Computed values

Q: What does r²SCAN+rVV10 give for TlSbSe2 (Amm2, orthorhombic)?
A: The ρ is 7.12 g cm⁻³, the E_compound − E_competing phases is 52 meV per atom and the energy of cohesion is 2.98 eV per atom.

Q: What does r²SCAN give for Ru7Sc4SiAs5 (P4/nmm, tetragonal)?
A: The ρ is 8.12 g cm⁻³, the E_compound − E_competing phases is 29 meV per atom, the energy of cohesion is 5.52 eV per atom and the density of states at the Fermi level is 0.34 per eV per atom.

Q: What does r²SCAN give for PtMgF6 (R-3, rhombohedral)?
A: The ρ is 5.65 g cm⁻³, the E_compound − E_competing phases is -85 meV per atom and the energy of cohesion is 4.01 eV per atom.

Q: What does r²SCAN give for CuBa2O2Cl (R-3m, rhombohedral)?
A: The ρ is 4.48 g cm⁻³, the E_compound − E_competing phases is -39 meV per atom and the energy of cohesion is 4.85 eV per atom.